Q: What does HSE06 hybrid DFT give for Ca2RuSbO7 (Imma)?
A: The mean altermagnetic splitting in HSE06 is 0.055 eV.